DFT results

crystal & functional & remark & result \\
\hline
junction between β-Al$_{1.25}$In$_{0.25}$Ga$_{0.5}$O$_{3}$ and β-(Al$_{0.25}$Ga$_{0.75}$)$_{2}$O$_{3}$ (substrate: β-Ga$_{2}$O$_{3}$(010)) & a dielectric-dependent hybrid+SOC & - & conduction band offset of β-(Al0.25Ga0.75)2O3 with respect to β-Al1.25In0.25Ga0.5O3 -0.278 eV; calculated bandgap of β-Al$_{1.25}$In$_{0.25}$Ga$_{0.5}$O$_{3}$ 5.919 eV; calculated bandgap of β-(Al0.25Ga0.75)2O3 5.440 eV \\
junction between InAlAs (56.25% In) and InGaAs (31.25% In) (substrate: In$_{0.5625}$Al$_{0.4375}$As(110)) & HSE06+SOC & - & conduction band offset of In$_{0.3125}$Ga$_{0.6875}$As with respect to In$_{0.5625}$Al$_{0.4375}$As -0.495 eV; valence band offset of In$_{0.5625}$Al$_{0.4375}$As with respect to In$_{0.3125}$Ga$_{0.6875}$As -0.301 eV; calculated bandgap of In$_{0.5625}$Al$_{0.4375}$As 1.28 eV; calculated bandgap of In$_{0.3125}$Ga$_{0.6875}$As 0.488 eV \\
junction between In$_{0.5}$Ga$_{0.5}$As$_{0.75}$P$_{0.25}$ and InAsP (93.75% P) (substrate: InP(110)) & HSE06+SOC & - & conduction band offset of InAs$_{0.0625}$P$_{0.9375}$ with respect to In$_{0.5}$Ga$_{0.5}$As$_{0.75}$P$_{0.25}$ 0.196 eV; valence band offset of In$_{0.5}$Ga$_{0.5}$As$_{0.75}$P$_{0.25}$ with respect to InAs$_{0.0625}$P$_{0.9375}$ 0.338 eV; calculated bandgap of In$_{0.5}$Ga$_{0.5}$As$_{0.75}$P$_{0.25}$ 0.780 eV; calculated bandgap of InAs$_{0.0625}$P$_{0.9375}$ 1.313 eV \\
junction between Cd$_{0.9375}$Mg$_{0.0625}$Se$_{0.1875}$Te$_{0.8125}$ and HgCdTe (6.25% Hg) (substrate: CdTe(001)) & HSE06+SOC & - & conduction band offset of Hg$_{0.0625}$Cd$_{0.9375}$Te with respect to Cd$_{0.9375}$Mg$_{0.0625}$Se$_{0.1875}$Te$_{0.8125}$ 0.027 eV; valence band offset of Cd$_{0.9375}$Mg$_{0.0625}$Se$_{0.1875}$Te$_{0.8125}$ with respect to Hg$_{0.0625}$Cd$_{0.9375}$Te -0.114 eV; calculated bandgap of Cd$_{0.9375}$Mg$_{0.0625}$Se$_{0.1875}$Te$_{0.8125}$ 1.221 eV; calculated bandgap of Hg$_{0.0625}$Cd$_{0.9375}$Te 1.134 eV \\
junction between InAlAs (87.5% In) and AlSb (substrate: In$_{0.875}$Al$_{0.125}$As(001)) & HSE06+SOC & - & conduction band offset of AlSb with respect to In$_{0.875}$Al$_{0.125}$As 1.12 eV; valence band offset of In$_{0.875}$Al$_{0.125}$As with respect to AlSb -0.357 eV; calculated bandgap of In$_{0.875}$Al$_{0.125}$As 0.567 eV; calculated bandgap of AlSb 1.33 eV \\
junction between GaAs and Al$_{0.9375}$Ga$_{0.0625}$As$_{0.8125}$P$_{0.1875}$ (substrate: GaAs(001)) & HSE06+SOC & - & conduction band offset of Al$_{0.9375}$Ga$_{0.0625}$As$_{0.8125}$P$_{0.1875}$ with respect to GaAs 0.032 eV; valence band offset of GaAs with respect to Al$_{0.9375}$Ga$_{0.0625}$As$_{0.8125}$P$_{0.1875}$ 0.620 eV; calculated bandgap of GaAs 1.304 eV; calculated bandgap of Al$_{0.9375}$Ga$_{0.0625}$As$_{0.8125}$P$_{0.1875}$ 1.956 eV \\
junction between AlGaP (75% Al) and AlGaP (62.5% Al) (substrate: Al$_{0.75}$Ga$_{0.25}$P(110)) & HSE06+SOC & - & conduction band offset of Al$_{0.625}$Ga$_{0.375}$P with respect to Al$_{0.75}$Ga$_{0.25}$P 0.0756 eV; valence band offset of Al$_{0.75}$Ga$_{0.25}$P with respect to Al$_{0.625}$Ga$_{0.375}$P -0.0790 eV; calculated bandgap of Al$_{0.75}$Ga$_{0.25}$P 2.24 eV; calculated bandgap of Al$_{0.625}$Ga$_{0.375}$P 2.24 eV \\
junction between Sr$_{0.5}$Ca$_{0.5}$Zr$_{0.25}$Ti$_{0.75}$O$_{3}$ and KTa$_{0.5}$Sb$_{0.5}$O$_{3}$ (substrate: Sr$_{0.5}$Ca$_{0.5}$Zr$_{0.25}$Ti$_{0.75}$O$_{3}$(001)) & a dielectric-dependent hybrid+SOC & this method failed a lab check: barrier for electrons & conduction band offset of KTa$_{0.5}$Sb$_{0.5}$O$_{3}$ with respect to Sr$_{0.5}$Ca$_{0.5}$Zr$_{0.25}$Ti$_{0.75}$O$_{3}$ 0.918 eV \\
junction between AlAsSb (25% Sb) and AlAs (substrate: AlAs(001)) & HSE06+SOC & - & conduction band offset of AlAs with respect to AlAs$_{0.75}$Sb$_{0.25}$ 0.0580 eV; valence band offset of AlAs$_{0.75}$Sb$_{0.25}$ with respect to AlAs 0.504 eV; calculated bandgap of AlAs$_{0.75}$Sb$_{0.25}$ 1.43 eV; calculated bandgap of AlAs 1.99 eV \\
junction between SiGe (71.875% Ge) and SiSn (12.5% Sn) (substrate: Ge(001)) & HSE06+SOC & - & conduction band offset of Si$_{0.875}$Sn$_{0.125}$ with respect to Si$_{0.28125}$Ge$_{0.71875}$ -0.374 eV; calculated bandgap of Si$_{0.28125}$Ge$_{0.71875}$ 0.774 eV \\
junction between InP and In$_{0.3125}$Ga$_{0.6875}$As$_{0.8125}$Sb$_{0.1875}$ (substrate: InP(001)) & HSE06+SOC & - & conduction band offset of In$_{0.3125}$Ga$_{0.6875}$As$_{0.8125}$Sb$_{0.1875}$ with respect to InP -0.216 eV; valence band offset of InP with respect to In$_{0.3125}$Ga$_{0.6875}$As$_{0.8125}$Sb$_{0.1875}$ -0.655 eV; calculated bandgap of InP 1.384 eV; calculated bandgap of In$_{0.3125}$Ga$_{0.6875}$As$_{0.8125}$Sb$_{0.1875}$ 0.513 eV \\
In0.4375Al0.1875Ga0.375As0.5Sb0.5/AlAs0.25Sb0.75 on InAs(001) & HSE06+SOC & - & conduction band offset of AlAs$_{0.25}$Sb$_{0.75}$ with respect to In$_{0.4375}$Al$_{0.1875}$Ga$_{0.375}$As$_{0.5}$Sb$_{0.5}$ 0.623 eV; valence band offset of In$_{0.4375}$Al$_{0.1875}$Ga$_{0.375}$As$_{0.5}$Sb$_{0.5}$ with respect to AlAs$_{0.25}$Sb$_{0.75}$ 0.209 eV; calculated bandgap of In$_{0.4375}$Al$_{0.1875}$Ga$_{0.375}$As$_{0.5}$Sb$_{0.5}$ 0.581 eV; calculated bandgap of AlAs$_{0.25}$Sb$_{0.75}$ 1.412 eV \\